DFT results

MnFe₃Ga₂ (C2/c) was studied in r²SCAN, where its E above hull equals 76 meV/atom, its crystal binding energy relative to isolated atoms equals 3.90 eV per atom, its density of states at the Fermi level equals 0.38 per eV per atom, its bare Sommerfeld coefficient equals 5.40 mJ/(mol K²) and its mass density equals 7.97 g/cm^3.

BaPd5Au7 (Imm2) was studied in r²SCAN, where its E above hull equals 53 meV/atom, its crystal binding energy relative to isolated atoms equals 3.84 eV per atom, its density of states at the Fermi level equals 0.41 per eV per atom, its bare Sommerfeld coefficient equals 12.5 mJ/(mol K²), its mass density equals 14.15 g/cm^3 and its ΔE_f with SOC equals -0.257 eV per atom.

BaLa₂O₂ (I4/mmm) was studied in r2SCAN+rVV10, where its E above hull equals 66 meV/atom, its crystal binding energy relative to isolated atoms equals 5.71 eV per atom, its density of states at the Fermi level equals 0.51 per eV per atom, its bare Sommerfeld coefficient equals 6.00 mJ/(mol K²) and its mass density equals 4.45 g/cm^3.

MnAl₅ (I4/mcm) was studied in r²SCAN, where its E above hull equals 89 meV/atom, its crystal binding energy relative to isolated atoms equals 3.60 eV per atom, its density of states at the Fermi level equals 0.46 per eV per atom, its bare Sommerfeld coefficient equals 6.54 mJ/(mol K²) and its mass density equals 3.22 g/cm^3.

YZnSi (P6̄m2) was studied in r²SCAN, where its E above hull equals 0.0 meV/atom, its crystal binding energy relative to isolated atoms equals 4.14 eV per atom, its density of states at the Fermi level equals 0.39 per eV per atom, its bare Sommerfeld coefficient equals 2.73 mJ/(mol K²) and its mass density equals 5.15 g/cm^3.

NbVB₄ (Immm) was studied in r²SCAN, where its E above hull equals 36 meV/atom, its crystal binding energy relative to isolated atoms equals 6.71 eV per atom, its density of states at the Fermi level equals 0.28 per eV per atom, its bare Sommerfeld coefficient equals 4.02 mJ/(mol K²) and its mass density equals 6.01 g/cm^3.

Within r²SCAN, CaAgAu2Zn4 (R-3m) is found to have an E above hull of 115 meV/atom, a crystal binding energy relative to isolated atoms of 2.48 eV per atom, a density of states at the Fermi level of 0.30 per eV per atom, a bare Sommerfeld coefficient of 5.76 mJ/(mol K²), a mass density of 9.12 g/cm^3 and a ΔE_f with SOC of -0.278 eV per atom.

Within r²SCAN, LaY2Mg3Pt3 (Amm2) is found to have an E above hull of 11 meV/atom, a crystal binding energy relative to isolated atoms of 4.80 eV per atom, a density of states at the Fermi level of 0.70 per eV per atom, a bare Sommerfeld coefficient of 14.94 mJ/(mol K²), a mass density of 8.19 g/cm^3 and a ΔE_f with SOC of -0.969 eV per atom.

Within r²SCAN, La2Rh4Zn3 (Cmce) is found to have an E above hull of 42 meV/atom, a crystal binding energy relative to isolated atoms of 4.42 eV per atom, a density of states at the Fermi level of 0.39 per eV per atom, a bare Sommerfeld coefficient of 8.28 mJ/(mol K²) and a mass density of 9.13 g/cm^3.

Ta₃Pd₇Au₂ (I4/mmm) was studied in r²SCAN, where its E above hull equals 22 meV/atom, its crystal binding energy relative to isolated atoms equals 5.34 eV per atom, its density of states at the Fermi level equals 0.42 per eV per atom, its bare Sommerfeld coefficient equals 11.8 mJ/(mol K²), its mass density equals 14.93 g/cm^3 and its ΔE_f with SOC equals -0.404 eV per atom.

Within r²SCAN, Y₂NiRh (P2₁/m) is found to have an E above hull of 10 meV/atom, a crystal binding energy relative to isolated atoms of 5.20 eV per atom, a density of states at the Fermi level of 0.59 per eV per atom, a bare Sommerfeld coefficient of 5.60 mJ/(mol K²) and a mass density of 6.82 g/cm^3.

Within r²SCAN, BaCoZnGa₂ (P4/mmm) is found to have an E above hull of 89 meV/atom, a crystal binding energy relative to isolated atoms of 3.07 eV per atom, a density of states at the Fermi level of 0.30 per eV per atom, a bare Sommerfeld coefficient of 3.55 mJ/(mol K²) and a mass density of 6.43 g/cm^3.

LaY₅P₆ (C2/m) was studied in r²SCAN, where its E above hull equals 16 meV/atom, its crystal binding energy relative to isolated atoms equals 5.59 eV per atom, its density of states at the Fermi level equals 0.07 per eV per atom, its bare Sommerfeld coefficient equals 1.9 mJ/(mol K²) and its mass density equals 4.48 g/cm^3.

Within r²SCAN, BaAg₂Al₄ (Cmmm) is found to have an E above hull of 100 meV/atom, a crystal binding energy relative to isolated atoms of 3.31 eV per atom, a density of states at the Fermi level of 0.38 per eV per atom, a bare Sommerfeld coefficient of 6.30 mJ/(mol K²) and a mass density of 5.09 g/cm^3.

Within r²SCAN, Ti₈Co₂PdSb₄ (I4̄2m) is found to have an E above hull of 55 meV/atom, a crystal binding energy relative to isolated atoms of 4.61 eV per atom, a density of states at the Fermi level of 0.53 per eV per atom, a bare Sommerfeld coefficient of 18.8 mJ/(mol K²), a mass density of 6.88 g/cm^3 and a ΔE_f with SOC of -0.527 eV per atom.

SmIrSb (Pnma) was studied in r²SCAN (remark: 4f levels left out), where its E above hull equals 0.0 meV/atom, its density of states at the Fermi level equals 0.46 per eV per atom, its bare Sommerfeld coefficient equals 3.27 mJ/(mol K²), its mass density equals 11.72 g/cm^3 and its ΔE_f with SOC equals -1.007 eV per atom.

Within r²SCAN, LaCrFe₁₁ (Imm2) is found to have an E above hull of 85 meV/atom, a crystal binding energy relative to isolated atoms of 4.43 eV per atom, a density of states at the Fermi level of 0.62 per eV per atom, a bare Sommerfeld coefficient of 19.1 mJ/(mol K²) and a mass density of 7.45 g/cm^3.

Within r²SCAN, PdPt2Au9 (P4/mmm) is found to have an E above hull of 24 meV/atom, a crystal binding energy relative to isolated atoms of 3.86 eV per atom, a density of states at the Fermi level of 0.35 per eV per atom, a bare Sommerfeld coefficient of 10.0 mJ/(mol K²), a mass density of 18.59 g/cm^3 and a ΔE_f with SOC of -0.010 eV per atom.

Sc₂Mn₂Ga₂C (C2/m) was studied in r²SCAN, where its E above hull equals 0.0 meV/atom, its crystal binding energy relative to isolated atoms equals 4.50 eV per atom, its density of states at the Fermi level equals 0.24 per eV per atom, its bare Sommerfeld coefficient equals 3.92 mJ/(mol K²) and its mass density equals 5.35 g/cm^3.

Within r²SCAN, ScRuSb (P6̄2m) is found to have an E above hull of 68 meV/atom, a crystal binding energy relative to isolated atoms of 5.03 eV per atom, a density of states at the Fermi level of 0.36 per eV per atom, a bare Sommerfeld coefficient of 2.55 mJ/(mol K²), a mass density of 7.88 g/cm^3 and a ΔE_f with SOC of -0.741 eV per atom.

Within r²SCAN, ZrTaNb₄ (C2/m) is found to have an E above hull of 54 meV/atom, a crystal binding energy relative to isolated atoms of 6.51 eV per atom, a density of states at the Fermi level of 1.57 per eV per atom, a bare Sommerfeld coefficient of 22.26 mJ/(mol K²), a mass density of 9.50 g/cm^3 and a ΔE_f with SOC of 0.050 eV per atom.

Within r²SCAN, ScMgIn (P6₃/mmc) is found to have an E above hull of 4 meV/atom, a crystal binding energy relative to isolated atoms of 3.10 eV per atom, a density of states at the Fermi level of 0.67 per eV per atom, a bare Sommerfeld coefficient of 4.71 mJ/(mol K²) and a mass density of 4.58 g/cm^3.

AgMnTaS₄ (Imma) was studied in r²SCAN, where its E above hull equals 27 meV/atom, its crystal binding energy relative to isolated atoms equals 4.57 eV per atom, its density of states at the Fermi level equals 0.23 per eV per atom, its bare Sommerfeld coefficient equals 3.78 mJ/(mol K²), its mass density equals 5.46 g/cm^3 and its ΔE_f with SOC equals -0.869 eV per atom.

Y₆BiAs₃S₂ (C2/m) was studied in r²SCAN, where its E above hull equals 50 meV/atom, its crystal binding energy relative to isolated atoms equals 5.29 eV per atom, its density of states at the Fermi level equals 0.28 per eV per atom, its bare Sommerfeld coefficient equals 7.8 mJ/(mol K²), its mass density equals 5.78 g/cm^3 and its ΔE_f with SOC equals -1.832 eV per atom.